Simulation summary

We ran r2SCAN+U+rVV10 on monoclinic KScCrBr6 in C2/c, no. 15 and found that its mean Cr spin moment together with the spin it induces in its surroundings is 4 Bohr magnetons.

When filled skutterudite PrFe4P12 is calculated with vdW-DF-cx, the ΔE_f is -0.70 eV atom⁻¹.

We ran r2SCAN on a dilute Ru impurity in Heusler Rh2CuSn (remark: it replaces Rh; with a chemical potential of -0.49 eV for the replaced atom) and found that its heat of solution with respect to the pure elemental solute is 0.57 eV.

When monoclinic KTbGeS4 in P2_1, no. 4 is calculated with r2SCAN+rVV10, the bulk modulus B is 30 GPa.

When I41/a CaMoO4(001) on Fm-3m CaO(100) is calculated with r2SCAN+rVV10 with HSE06 band edges, the valence band lineup (CaMoO4 measured from CaO) is -2.27 eV and the conduction band lineup (CaMoO4 measured from CaO) is -2.76 eV.

We ran PBEsol+DMFT on selenium-site chlorine in tetragonal Cu2PdGeSe4 in I-42m, no. 121 (1 in 16) and found that its long-time d-shell moment in the paramagnet (maximum over sites) is 0.156 Bohr magnetons and its max. instantaneous d moment is 0.839 Bohr magnetons.

When orthorhombic HAsO2 (metaarsenous acid) in Pna2_1, no. 33 is calculated with r2SCAN+rVV10, the n(O 2p) per atom summed over filled states is 4.9 and the occupied O 2p band center relative to the valence band maximum is -3.63 eV.

We ran r2SCAN with HSE06 band edges on copper-site magnesium in monoclinic CuInSeS in Cc, no. 9 and found that its (0/+1) thermodynamic transition level above the valence band edge is 0.99 eV and its (0/+1) thermodynamic transition level below the conduction band edge is 0.01 eV.

When electron transport in triclinic Na2C6O4Br2·4H2O in P-1, no. 2 is calculated with r2SCAN with spin–orbit coupling (remark: The undoped crystal's own electrons and holes change the coefficient by 10 μV/K or more up to 10¹⁸ per cm³ at 900 K, and the second set's often at heavier doping and lower temperature too. Those values hang on the gap, and on giving electrons and holes the same relaxation time. r2SCAN usually makes a gap too narrow. HSE06 gives these bands a gap of 2.34 eV; The electrons are so heavy that they may hop rather than move in bands, which the calculation assumes), the thermoelectric power (TEP) at 600 K with doping of 1e+18 per cubic centimetre is -732 μV/K, the thermoelectric power (TEP) at 600 K with doping of 1e+19 per cubic centimetre is -534 μV/K, the thermoelectric power (TEP) at 600 K with doping of 1e+20 per cubic centimetre is -335 μV/K and the thermoelectric power (TEP) at 600 K with doping of 1e+21 per cubic centimetre is -127 μV/K.

We ran r2SCAN with spin–orbit coupling on trigonal NaAgHfCl6 in P-31c, no. 163 and found that its valence-band spin splitting is 0.00 meV, its k-linear spin-splitting coefficient of the valence band is 0.00 eV Å, its conduction-band spin splitting is 0.00 meV and its spin-splitting parameter α of the conduction band is 0.00 eV Å.

When neutral yttrium on the aluminum site in hexagonal Y3MnAl3Ge2 in P-62m, no. 189 (27-atom cell, from the pure elements) is calculated with PET-OMat-S (machine-learned potential) (remark: not the ground state), the E_form is 1.15 eV.

We ran r2SCAN on TaNb(PO4)3 in R3c and found that its magnitude of the Nb spin magnetic moment with spin-orbit coupling is 0.47 Bohr magnetons and its total spin magnetic moment with spin-orbit coupling is 0.99 μB per formula unit.